F(Te) in BeHg2Te3 in Cmc21, #36 (site 8b at 0.15 0.19 0.39) was studied in r2SCAN+rVV10 with HSE06 band edges, where its transition level (+/−) above E_v equals 0.52 eV and its transition level (+/−) below E_c equals 0.70 eV.
The H(i)–v(B) center in h-boron nitride in P63/mmc, #194 was studied in PBE0, where its acceptor level (0/−) above E_v equals 2.08 eV and its double acceptor level (−/2−) above E_v equals 4.01 eV.
The O(i)–F(O) center in beta-gallium oxide in C2/m, #12 was studied in r2SCAN meta-GGA (remark: the host may rearrange around F_O–O_i(+1); F_O–O_i(-1) has rearranged away from the named sites), where its transition level (+/−) above E_v equals 1.02 eV.
Within r2SCAN with HSE06 band edges, Cl on O's site in Y6TeO12 in R-3 (site 18f at 0.04 0.18 0.89) is found to have a transition level (+/−) above E_v of 3.06 eV and a transition level (+/−) below E_c of 1.68 eV.
Within r2SCAN meta-GGA, Sr(Hf) in monoclinic hafnium oxide (remark: the host may rearrange around Sr_Hf(+2); the host may rearrange around Sr_Hf(+1)) is found to have a double donor level (2+/+) above E_v of -0.19 eV.
V(Cl) in Cs2GeCl6 (cesium hexachlorogermanate) in Fm-3m, #225 was studied in r2SCAN+rVV10 with HSE06 band edges, where its donor level (+/0) above E_v equals 2.53 eV, its donor level (+/0) below E_c equals 0.94 eV, its acceptor level (0/−) above E_v equals 3.08 eV and its acceptor level (0/−) below E_c equals 0.38 eV.
The F(i)–C(O) center in c-indium oxide was studied in r2SCAN meta-GGA (remark: C_O–F_i(+3) can rearrange into a lower defect; C_O–F_i(+3) may not be converged; C_O–F_i(+2) can rearrange into a lower defect), where its triple donor level (3+/2+) above E_v equals 1.27 eV.
Zn(N) in N3TaZn2 in Cmc21, #36 (site 4a at 0 0.35 0.86) was studied in r2SCAN with HSE06 band edges (remark: further charges may be stable), where its acceptor level (0/−) above E_v equals 2.56 eV, its acceptor level (0/−) below E_c equals 0.93 eV, its double acceptor level (−/2−) above E_v equals 3.28 eV and its double acceptor level (−/2−) below E_c equals 0.22 eV.
Within HSE06 hybrid DFT, v(N) in a-Si36.36O45.45N18.18 (mean over sites) (remark: this method failed its lab check in oxides; a learned potential made the glass; HSE06 spreads holes too much in silica; often metastable) is found to have a double donor level (2+/+) above E_v of -0.03 eV and a double donor level (2+/+) below E_c of 5.49 eV.
Within DD-RSH-CAM, N(O) in Ba4O8RhSb in Cmmm, #65 (site 8o at 0.25 0 0.26) is found to have a donor level (+/0) above E_v of 1.44 eV, a donor level (+/0) below E_c of 1.93 eV, an acceptor level (0/−) above E_v of 2.31 eV and an acceptor level (0/−) below E_c of 1.06 eV.
Within HSE06 hybrid DFT, v(O) in pyrochlore bismuth platinate (site 8a at 0.12 0.12 0.12) (remark: further charges may be stable) is found to have a double donor level (2+/+) above E_v of 1.71 eV and a double donor level (2+/+) below E_c of 0.38 eV.
Within HSE06 hybrid DFT, C(P) in Cd2P4SiSn in I-4, #82 (remark: further charges may be stable) is found to have a transition level (3+/0) above E_v of 0.02 eV, a transition level (3+/0) below E_c of 1.94 eV, an acceptor level (0/−) above E_v of 0.20 eV and an acceptor level (0/−) below E_c of 1.75 eV.
Within r2SCAN+rVV10 with HSE06 band edges, Al(Mg) in Ga2Mg2S4Se in P-3m1, #164 is found to have a donor level (+/0) above E_v of 1.31 eV and a donor level (+/0) below E_c of 0.03 eV.
Within r2SCAN+rVV10 with HSE06 band edges, interstitial H in Bi2TeS2 in R3m is found to have a donor level (+/0) above E_v of 1.15 eV and a donor level (+/0) below E_c of 0.00 eV.
Within r2SCAN with HSE06 band edges, Mg(Li) in BGeLiO4 in I-4, #82 is found to have a transition level (+/−) above E_v of 5.29 eV and a transition level (+/−) below E_c of 1.50 eV.
Within r2SCAN with HSE06 band edges, Zn on N's site in Mg2ZnN2 in I4/mmm (remark: further charges may be stable) is found to have a triple donor level (3+/2+) above E_v of 0.72 eV, a triple donor level (3+/2+) below E_c of 0.61 eV, a double donor level (2+/+) above E_v of 1.03 eV and a donor level (+/0) below E_c of 0.04 eV.
Within r2SCAN meta-GGA, the F(i)–Na(Ca) center in fluorite calcium fluoride is found to have a donor level (+/0) above E_v of -0.13 eV, an acceptor level (0/−) above E_v of 0.63 eV and a double acceptor level (−/2−) above E_v of 1.61 eV.
Al on Si's site next to Al on Si's site in HfSiO4 in I41/amd was studied in HSE06 hybrid DFT (remark: the host may rearrange around Al_Si–Al_Si(+1)), where its donor level (+/0) above E_v equals 0.44 eV and its donor level (+/0) below E_c equals 6.81 eV.
Sb(Te) in AgAlTe2 (silver aluminum telluride) in I-42d, #122 was studied in HSE06 hybrid DFT, where its acceptor level (0/−) above E_v equals 0.65 eV and its acceptor level (0/−) below E_c equals 1.46 eV.
Within HSE06 hybrid DFT, v(O) in delta-bismuth triborate (site 4a at 0.21 0.31 0.54) (remark: further charges may be stable) is found to have a transition level (2+/0) above E_v of 3.48 eV, a transition level (2+/0) below E_c of 1.89 eV, a transition level (0/2−) above E_v of 4.66 eV and a transition level (0/2−) below E_c of 0.71 eV.
Br(i) in At5Br3K8 in R-3m, #166 was studied in HSE06 hybrid DFT, where its donor level (+/0) above E_v equals 1.58 eV, its donor level (+/0) below E_c equals 2.44 eV, its acceptor level (0/−) above E_v equals 2.00 eV and its acceptor level (0/−) below E_c equals 2.02 eV.
Within DD-RSH-CAM, As(Ta) in B-tantalum pentoxide is found to have a double donor level (2+/+) above E_v of 1.08 eV, a double donor level (2+/+) below E_c of 4.62 eV, a donor level (+/0) above E_v of 1.89 eV, a donor level (+/0) below E_c of 3.82 eV, a transition level (0/2−) above E_v of 3.65 eV and a transition level (0/2−) below E_c of 2.05 eV.
H(i) in Sb2S3 (antimony trisulfide) in C2/m, #12 was studied in HSE06 hybrid DFT, where its transition level (+/−) above E_v equals 1.38 eV and its transition level (+/−) below E_c equals 0.39 eV.
Within r2SCAN meta-GGA, the Si(Al)–Mg(Al) center in alpha-alumina is found to have a donor level (+/0) above E_v of -0.15 eV and a transition level (0/2−) above E_v of 6.59 eV.